1. Tl3InO3 (P21/m): r2SCAN+rVV10 mean Bader basin volume (Tl) 26.6 Å³, mean Bader basin volume (In) 11.8 Å³, mean Bader basin volume (O) 13.0 Å³
2. Ba2Rh (P-3m1): r2SCAN+rVV10 mean Bader basin volume (Ba) 42.1 Å³, mean Bader basin volume (Rh) 40.4 Å³
3. Ca2 Ni1 Pd3 Sn4 (P-4m2): DFT-r2SCAN mean Bader basin volume (Ca) 15.1 Å³, mean Bader basin volume (Ni) 17.9 Å³, mean Bader basin volume (Pd) 24.4 Å³, mean Bader basin volume (Sn) 24.1 Å³
4. InBr$_{2}$ (indium dibromide) (Pnna): r2SCAN+rVV10 mean Bader basin volume (In) 24.4 Å³, mean Bader basin volume (Br) 39.3 Å³
5. C6H8N2O4 (P21/c): r2SCAN+rVV10 mean Bader basin volume (C) 10.3 Å³, mean Bader basin volume (H) 5.7 Å³, mean Bader basin volume (O) 15.6 Å³, mean Bader basin volume (N) 6.6 Å³
6. Mg2Cu2Zn (C2/c): DFT-r2SCAN mean Bader basin volume (Mg) 6.5 Å³, mean Bader basin volume (Cu) 22.2 Å³, mean Bader basin volume (Zn) 21.0 Å³
7. Al1 Au1 Ca2 (Amm2): DFT-r2SCAN mean Bader basin volume (Ca) 16.2 Å³, mean Bader basin volume (Au) 44.0 Å³, mean Bader basin volume (Al) 30.8 Å³
8. CsNaHg2Br6 (R-3): r2SCAN+rVV10 mean Bader basin volume (Cs) 38.9 Å³, mean Bader basin volume (Na) 9.3 Å³, mean Bader basin volume (Hg) 21.0 Å³, mean Bader basin volume (Br) 38.0 Å³
9. Cs3RbTe2O8 (P-3m1): DFT-r2SCAN mean Bader basin volume (Cs) 37.1 Å³, mean Bader basin volume (Rb) 24.8 Å³, mean Bader basin volume (Te) 13.2 Å³, mean Bader basin volume (O) 20.3 Å³
10. C11H12ClO4P (P-1): r2SCAN+rVV10 mean Bader basin volume (C) 10.0 Å³, mean Bader basin volume (H) 6.3 Å³, mean Bader basin volume (P) 3.8 Å³, mean Bader basin volume (O) 15.6 Å³, mean Bader basin volume (Cl) 29.6 Å³
11. CsBa2Mn2H11 (I4/mmm): DFT-r2SCAN mean Bader basin volume (Cs) 40.4 Å³, mean Bader basin volume (Ba) 27.0 Å³, mean Bader basin volume (Mn) 12.0 Å³, mean Bader basin volume (H) 11.7 Å³
12. Cu2 Ge2 La1 (P4/nmm): DFT-r2SCAN mean Bader basin volume (La) 21.4 Å³, mean Bader basin volume (Cu) 14.8 Å³, mean Bader basin volume (Ge) 19.7 Å³
13. Ir5 Ta1 Ti6 (Immm): DFT-r2SCAN mean Bader basin volume (Ti) 9.1 Å³, mean Bader basin volume (Ta) 18.1 Å³, mean Bader basin volume (Ir) 21.6 Å³
14. La7 Pt5 (C2/m): DFT-r2SCAN mean Bader basin volume (La) 25.4 Å³, mean Bader basin volume (Pt) 35.7 Å³
15. K1 Li1 Mg1 S2 (C2/m): DFT-r2SCAN mean Bader basin volume (K) 22.9 Å³, mean Bader basin volume (Li) 3.4 Å³, mean Bader basin volume (Mg) 6.3 Å³, mean Bader basin volume (S) 41.2 Å³
16. Cs5 Fe1 O4 (P2$_{1}$/c): r2SCAN+U+rVV10 mean Bader basin volume (Cs) 35.0 Å³, mean Bader basin volume (Fe) 9.8 Å³, mean Bader basin volume (O) 17.7 Å³